crystal	symmetry	case	theory	result
Ba₄CuIr₂O₉	P1	-	DFT (r2SCAN)	separation of the two highest valence bands in the VBM spin channel 0.00 eV
ScPd2In2	P-3m1	-	DFT (r2SCAN)	L* (CIELAB colour) 76; CIELAB a* 2; b* value 2; CIE 1976 a,b chroma 3
Y₅As₃	P6₃/mcm	-	DFT (r2SCAN)	Curie–Weiss temperature 154 K
C₅H₃ClN₂O₂	P1	at 4 GPa	HSE06+D3(BJ)	lowest zone-center optical phonon frequency (negative if imaginary) 78.67 1/cm
B19 WIr	-	-	the RPA on formation and cohesion (on r²SCAN's orbitals)	ACFDT-RPA formation energy -0.31 eV per atom; RPA atomization energy per atom 8.15 eV per atom
(102)-oriented Sc₂Pt surface	Pnma	-	DFT (r2SCAN)	surface energy 1.43 J/m2
Sc2PdPt3Zn3	Cm	-	PET-OMat-S (machine-learned potential)	GH 45.26 GPa; Hill-averaged Young's modulus 122.0 GPa; highest phonon frequency at q = 0 for the cell used in the calculation 250.7 1/cm; mixing energy relative to Sc₂Pt₄Zn₃ and Sc₂Pd₄Zn₃ in the C2/m structure -5.483 meV atom⁻¹; ν_VRH 0.347; longitudinal wave velocity of the polycrystalline aggregate 4.139 km s⁻¹
D022 NbPd3	I4/mmm	-	DFT (r2SCAN)	L* (CIELAB colour) 79; CIELAB a* 3; b* value -8; CIE 1976 a,b chroma 9
Sr₃NbV₂O₉	P2	-	r²SCAN+U	convex hull distance ΔE_hull 0.0 meV atom⁻¹; calculated density 5.50 g cm⁻³
TaNb₁₄Sn	P4/mmm	-	DFT (r2SCAN)	Ta 5d partial density of states at the Fermi level per eV per Ta atom 0.83; Nb 4d partial density of states at the Fermi level per eV per Nb atom 1.05; Sn 5s partial density of states at the Fermi level per eV per Sn atom 0.086; Sn 5p partial density of states at the Fermi level per eV per Sn atom 0.30
BiGaTe	Pnma	-	r²SCAN+rVV10	total magnetic moment per atom 0.00 μB per atom
BaSn(IO₃)₆	R3	-	DFT (r2SCAN)	computed direct gap Eg^dir 3.77 eV; computed SOC-corrected band gap 3.60 eV